Simulation summary

BeRbCl3 in C2/m / GW (G₀W₀@r²SCAN) / calculated largest energy gap near the Fermi level 8.311 eV / calculated E_LUMO − E_HOMO 8.311 eV